First-principles data

formula	space group	theory	result	expt.
Ti3Mn2Ru	P4/mmm	DFT (r2SCAN)	energy above the convex hull 0.0 meV per atom; cohesive energy 4.84 eV per atom; DOS(E<sub>F</sub>) 0.62 per eV per atom; unrenormalised electronic heat capacity coefficient 8.70 mJ/(mol K²); crystallographic density D<sub>x</sub> 6.99 g/cm^3	-
Ba3CuGa2	C2/c	DFT (r2SCAN)	energy above the convex hull 27 meV per atom; cohesive energy 2.93 eV per atom; DOS(E<sub>F</sub>) 0.70 per eV per atom; unrenormalised electronic heat capacity coefficient 9.84 mJ/(mol K²); crystallographic density D<sub>x</sub> 5.11 g/cm^3	-
Cr3Rh	Pm-3n	DFT (r2SCAN)	energy above the convex hull 142 meV per atom; cohesive energy 3.91 eV per atom; DOS(E<sub>F</sub>) 1.04 per eV per atom; unrenormalised electronic heat capacity coefficient 9.84 mJ/(mol K²); crystallographic density D<sub>x</sub> 8.04 g/cm^3	Sommerfeld coefficient = 34.6 mJ/(mol K²) (β A15)
MgPt7In2P2	I4/mmm	DFT (r2SCAN)	energy above the convex hull 73 meV per atom; cohesive energy 5.01 eV per atom; DOS(E<sub>F</sub>) 0.36 per eV per atom; unrenormalised electronic heat capacity coefficient 10.2 mJ/(mol K²); crystallographic density D<sub>x</sub> 12.71 g/cm^3; heat of formation with spin-orbit effects included -0.560 eV per atom	-
Ce<sub>3</sub>ZnS<sub>6</sub>	Cmc2<sub>1</sub>	DFT (r2SCAN)	energy above the convex hull 31 meV per atom; cohesive energy 5.13 eV per atom; DOS(E<sub>F</sub>) 1.42 per eV per atom; unrenormalised electronic heat capacity coefficient 33.5 mJ/(mol K²); crystallographic density D<sub>x</sub> 4.61 g/cm^3	-
Ag<sub>2</sub>Zn<sub>7</sub>Ga<sub>2</sub>	C2/m	DFT (r2SCAN)	energy above the convex hull 79 meV per atom; cohesive energy 1.93 eV per atom; DOS(E<sub>F</sub>) 0.24 per eV per atom; unrenormalised electronic heat capacity coefficient 6.2 mJ/(mol K²); crystallographic density D<sub>x</sub> 7.70 g/cm^3	-
Mg<sub>2</sub>Rh<sub>2</sub>Al	P4/mbm	DFT (r2SCAN)	energy above the convex hull 94 meV per atom; cohesive energy 4.23 eV per atom; DOS(E<sub>F</sub>) 0.23 per eV per atom; unrenormalised electronic heat capacity coefficient 2.75 mJ/(mol K²); crystallographic density D<sub>x</sub> 5.71 g/cm^3	-
FrTlPb	Cm	DFT (r2SCAN)	energy above the convex hull 9 meV per atom; DOS(E<sub>F</sub>) 0.40 per eV per atom; unrenormalised electronic heat capacity coefficient 2.82 mJ/(mol K²); crystallographic density D<sub>x</sub> 7.58 g/cm^3; heat of formation with spin-orbit effects included -0.273 eV per atom	-
Ba<sub>3</sub>RhIn	C2/m	DFT (r2SCAN)	energy above the convex hull 39 meV per atom; cohesive energy 3.13 eV per atom; DOS(E<sub>F</sub>) 0.49 per eV per atom; unrenormalised electronic heat capacity coefficient 5.80 mJ/(mol K²); crystallographic density D<sub>x</sub> 5.31 g/cm^3	-
AgSbSe<sub>3</sub>	C2/m	r2SCAN+rVV10	energy above the convex hull 59 meV per atom; cohesive energy 2.95 eV per atom; DOS(E<sub>F</sub>) 0.57 per eV per atom; unrenormalised electronic heat capacity coefficient 6.70 mJ/(mol K²); crystallographic density D<sub>x</sub> 5.80 g/cm^3; heat of formation with spin-orbit effects included -0.129 eV per atom	-
Y<sub>6</sub>CoCu<sub>5</sub>	Immm	DFT (r2SCAN)	energy above the convex hull 29 meV per atom; cohesive energy 4.27 eV per atom; DOS(E<sub>F</sub>) 0.58 per eV per atom; unrenormalised electronic heat capacity coefficient 16.4 mJ/(mol K²); crystallographic density D<sub>x</sub> 6.11 g/cm^3	-
Mg<sub>2</sub>Ir<sub>2</sub>Ge	P4/mbm	DFT (r2SCAN)	energy above the convex hull 42 meV per atom; cohesive energy 4.75 eV per atom; DOS(E<sub>F</sub>) 0.53 per eV per atom; unrenormalised electronic heat capacity coefficient 6.30 mJ/(mol K²); crystallographic density D<sub>x</sub> 9.97 g/cm^3; heat of formation with spin-orbit effects included -0.410 eV per atom	-